DFT results

## Cd3Se2Te (P3m1)
PBEsol results
cell volume: 180.9 Å³
number of atoms in the cell: 6

## YMn4Al8 (I4/mmm)
r2SCAN results
unit cell volume: 402.2 Å³
number of formula units Z: 2

## BeGeP2 (Cm)
PBE results
unit cell volume: 142.9 Å³
number of atoms in the cell: 8
volume per atom: 17.87 Å³

## Sn4SSeTe2 (R3m)
r2SCAN results
unit cell volume (hexagonal axes): 707.7 Å³
number of formula units Z: 3
volume per atom: 29.49 Å³